First-principles data

| crystal | symmetry | system | functional | result |
|---|---|---|---|---|
| Ce2YTiN5 | Cmc21 | - | HSE06 | calculated minimum direct band gap 2.30 eV; calculated band gap in the presence of spin-orbit coupling 2.21 eV |
| BaSb₄Sn₃ | Pnma, No. 62 | - | r2SCAN+rVV10 | Fermi-level density of states 0.029 per eV per atom |
| MnNbP₂ | Pnma, No. 62 | - | r²SCAN | 4d-projected local density of states at the Fermi level per eV per niobium atom 0.46; 3d-projected local density of states at the Fermi level per eV per manganese atom 0.49; 3p-projected local density of states at the Fermi level per eV per phosphorus atom 0.059 |
| marcasite-type As₂Os | - | (110) surface, top layer As, then As and 2 Os | r²SCAN | specific surface energy 1.67 J m⁻² |